DFT results

| Crystal | Space group | Case | Functional | Remark | Result |
|---|---|---|---|---|---|
| (10-11) La1 Mg9 Sr2 surface | R-3m, rhombohedral | terminated by Mg over 2 Mg, Mg and 2 Mg | DFT (r2SCAN) | - | work function Φ 3.66 eV |
| N6 Sc1 Y5 | C2/m, monoclinic | Co(Sc) defect | r2SCAN with HSE06 band edges | further charges may be stable | ZPL energy for hole capture by the -1 charge state 0.63 eV; relaxation energy for hole capture in charge state -1 0.49 eV; mean phonon energy ħω for hole capture at q = -1 38 meV; S (Huang–Rhys, lower bound) for h⁺ capture at q = -1 13.0; classical activation energy for non-radiative capture of a hole by the defect with charge -1 0.01 eV |